DFT results

Q: What does HSE give for TlLiRb2Te2 (space group Ibam)?
A: The computed minimum direct band gap is 1.83 eV, the computed Eg (with SOC) is 1.57 eV and the computed minimum direct band gap with spin-orbit coupling is 1.68 eV.

Task: estimate the r2SCAN+SOC result for p-type carriers in Cu3PSe3S (space group Cm) (remark: The undoped crystal's own electrons and holes change the coefficient by 10 μV/K or more up to 10¹⁹ per cm³ at 600 K and up to 10²⁰ at 900 K, and the second set's often at heavier doping and lower temperature too. Those values, of which some even have their sign reversed, hang on the gap, and on giving electrons and holes the same relaxation time. r2SCAN usually makes a gap too narrow. HSE06 gives these bands a gap of 1.10 eV).
Answer: Seebeck coefficient S at T = 900 K and doping concentration 1e+18 cm⁻³ -3 uV/K, Seebeck coefficient S at T = 900 K and doping concentration 1e+19 cm⁻³ 166 uV/K, Seebeck coefficient S at T = 900 K and doping concentration 1e+20 cm⁻³ 344 uV/K and Seebeck coefficient S at T = 900 K and doping concentration 1e+21 cm⁻³ 184 uV/K

Q: What does r²SCAN give for Br on O's site in amorphous SnO2 (mean over sites) (remark: the same calculation in HSE06 failed its lab check; a learned potential made the glass; only 3 of 6 sites gave a value)?
A: The (+1/-1) transition level above the valence band is 2.00 eV.

Task: estimate the GGA-PBEsol result for YPd2Al3 (space group P6/mmm).
Answer: ρ 6.162 g cm⁻³, average nearest-neighbour interatomic distance 2.678 Å, a-axis lattice constant 5.335 Å, c lattice constant 4.184 Å and ⟨d⟩ from the Y site to its 18 NNs 3.287 Å

Q: What does GGA-PBEsol give for Ge2HfZrO6 (space group Pm)?
A: The cell volume per atom is 14.0 A^3/atom.

Task: estimate the r²SCAN result for Zn2Pt4ZrMg (space group P4/mmm).
Answer: DOS at the Fermi level 0.29 per eV per atom

Q: What does r2SCAN with hybrid band edges give for amorphous Al0.8Dy0.2O1.5 on top of GaN (remark: a learned potential made the glass; 4f levels left out)?
A: The valence band offset (barrier for holes) is 1.338 eV.

Q: What does r2SCAN+rVV10 give for UAuTlS3 (space group Cmcm)?
A: The magnetic moment per atom is 0.00 μB per atom.